Calculated properties

- Mo₄W₃ (space group No. 139): DFT-r2SCAN shear modulus 142 GPa, Young's modulus 366 GPa, Poisson ratio 0.29, density 14.1 g/cm³, hydrostatic bulk modulus 292 GPa, universal anisotropy index 0.12
- PtCoMn₂N (space group No. 123): DFT-r2SCAN shear modulus 86.7 GPa, Young's modulus 222 GPa, Poisson ratio 0.28, density 10.5 g/cm³, hydrostatic bulk modulus 165 GPa, universal anisotropy index 0.16
- Ga₃Hf₅ (space group No. 193): DFT-r2SCAN shear modulus 80.9 GPa, Young's modulus 201 GPa, Poisson ratio 0.24, density 11.7 g/cm³, hydrostatic bulk modulus 128 GPa, universal anisotropy index 0.06
- ZrTeS₂ (space group No. 11): r²SCAN+rVV10 shear modulus 24.4 GPa, Young's modulus 61.0 GPa, Poisson ratio 0.25, density 5.04 g/cm³, hydrostatic bulk modulus 35.2 GPa, universal anisotropy index 2.6
- Ni9Al2Si (space group P4/mmm): DFT-r2SCAN shear modulus 106 GPa, Young's modulus 273 GPa, Poisson ratio 0.29, density 7.84 g/cm³, hydrostatic bulk modulus 213 GPa, universal anisotropy index 0.98
- Lu₂S₃ (space group No. 167): DFT-r2SCAN shear modulus 35 GPa, Young's modulus 91 GPa
- CuNdSrS₃ (space group No. 62): DFT-r2SCAN shear modulus 33 GPa, Young's modulus 82 GPa
- HfSr₂Li₂Se₅ (space group No. 12): DFT-r2SCAN shear modulus 25 GPa, Young's modulus 63 GPa
- Sn₂Fe (space group No. 140): DFT-r2SCAN shear modulus 61 GPa, Young's modulus 147 GPa
- AlCu₄Sc (space group No. 216): DFT-r2SCAN shear modulus 67 GPa, Young's modulus 173 GPa
- Y3ZnAl3Si2 (space group P-62m): DFT-r2SCAN shear modulus 56.1 GPa, Young's modulus 139 GPa, Poisson ratio 0.24, density 4.43 g/cm³, hydrostatic bulk modulus 88.8 GPa, universal anisotropy index 0.38
- VWB2 (space group Amm2): DFT-r2SCAN shear modulus 233 GPa, Young's modulus 565 GPa, Poisson ratio 0.21, density 11 g/cm³, hydrostatic bulk modulus 326 GPa, universal anisotropy index 0.08